First-principles data

ThAu2Bi (Fm-3m, #225) was studied in PBE, where its cell volume equals 394.1 Å³, its number of formula units Z equals 4 and its volume per atom equals 24.63 Å³.
Heusler Co2MnSi (Fm-3m) was studied in revTPSS, where its cell volume (16 atoms) equals 172.0 Å³.
TiNi5 (Cmmm, #65) was studied in HSE06, where its cell volume equals 132.7 Å³ and its number of formula units Z equals 2.
Within r²SCAN+U+rVV10, K2MoI4Cl2 (C2/m, #12) is found to have a cell volume (18 atoms) of 619.2 Å³.
Within r2SCAN, MnFe4Ni5 (P4/m, #83) is found to have a cell volume (Z = 1) of 114.1 Å³ and a volume per atom of 11.41 Å³.
Within optB88-vdW, α-hafnium nitride bromide is found to have a cell volume (Z = 2) of 126.6 Å³.
Within rev-vdW-DF2, In2GaSe2S (P3m1) is found to have a cell volume (Z = 2) of 324.6 Å³.
Pb2HfNbS6 (Pmm2, #25) was studied in PBE, where its cell volume equals 254.0 Å³, its number of formula units Z equals 1 and its volume per atom equals 25.40 Å³.
Within PBEsol, Ba5Sr3Ca2Zn2 (Imm2, #44) is found to have a cell volume of 1066 Å³, a number of formula units Z of 2 and a volume per atom of 44.42 Å³.
In3NbO6 (P312) was studied in r2SCAN, where its cell volume (Z = 1) equals 172.7 Å³.
corundum-type V2O3 (R-3c) was studied in r²SCAN0, where its cell volume (hexagonal axes) equals 300.6 Å³, its number of formula units Z equals 6 and its volume per atom equals 10.02 Å³.
TiTaNbN3 (C2, #5) was studied in r2SCAN, where its cell volume (12 atoms) equals 124.1 Å³.
Within SevenNet-0 (machine-learned potential), TaW3Mo3 (Cm, #8) is found to have a cell volume (14 atoms) of 229.1 Å³.
Tl2SnAs2O6 (R-3m) was studied in r²SCAN+rVV10, where its cell volume (hexagonal axes, Z = 3) equals 526.7 Å³ and its volume per atom equals 15.96 Å³.
Within SevenNet-0 (machine-learned potential), Ti3GeO (Pm-3m, #221) is found to have a cell volume (Z = 1) of 66.46 Å³ and a volume per atom of 13.29 Å³.
Ta2Nb2TiN5 (P-6m2, #187) was studied in PBEsol, where its cell volume equals 104.2 Å³, its number of atoms in the cell equals 10 and its volume per atom equals 10.42 Å³.
Ti6InBi (P-6m2, #187) was studied in PET-MAD-S 1.6 (machine-learned potential), where its cell volume (Z = 1) equals 146.7 Å³.
Ag2InGaSSe3 (P1, #1) was studied in HISS, where its cell volume equals 203.1 Å³ and its number of formula units Z equals 1.
Within r²SCAN+rVV10, CdSb2 (P-3m1) is found to have a cell volume (3 atoms) of 82.89 Å³.
Within r²SCAN+D3(BJ), BiVSe4 (C2/m, #12) is found to have a cell volume (12 atoms) of 288.6 Å³.
Within PET-OMAD-S (machine-learned potential), La2AgHg (Fm-3m, #225) is found to have a cell volume (16 atoms) of 441.2 Å³ and a volume per atom of 27.57 Å³.
LiNiH2 (R-3m, #166) was studied in r2SCAN, where its cell volume (hexagonal axes, Z = 3) equals 81.36 Å³.
La2MgNiO6 (R-3) was studied in r²SCAN+U+rVV10, where its cell volume (hexagonal axes) equals 338.7 Å³ and its number of formula units Z equals 3.
PbSi3CGe3 (R3m, #160) was studied in PBEsol, where its cell volume (hexagonal axes, 24 atoms) equals 492.1 Å³.
Within PBEsol, Y5P4Sb (R-3m, #166) is found to have a cell volume (hexagonal axes) of 695.0 Å³ and a number of formula units Z of 3.
Re4S4Te3Se (R3m, #160) was studied in r2SCAN, where its cell volume (hexagonal axes) equals 756.9 Å³, its number of atoms in the cell equals 36 and its volume per atom equals 21.02 Å³.
Zn3Al5SiSb3Te4 (Pm, #6) was studied in r²SCAN+rVV10, where its cell volume (16 atoms) equals 448.2 Å³ and its volume per atom equals 28.01 Å³.
half-Heusler HfNiSn (F-43m) was studied in r²SCAN+rVV10, where its cell volume (12 atoms) equals 222.1 Å³ and its volume per atom equals 18.51 Å³.
Within r2SCAN, Hf3Ga2Sb (Pbcm, #57) is found to have a cell volume (24 atoms) of 457.2 Å³.
Within r2SCAN, sodium tetrachloroberyllate (Pc, #7) is found to have a cell volume of 325.4 Å³ and a number of atoms in the cell of 14.
Within vdW-DF, In2AsBi (P-4m2, #115) is found to have a cell volume of 120.5 Å³, a number of atoms in the cell of 4 and a volume per atom of 30.11 Å³.
Cd3ZnSTe3 (R3m, #160) was studied in PBEsol, where its cell volume (hexagonal axes) equals 721.7 Å³ and its number of atoms in the cell equals 24.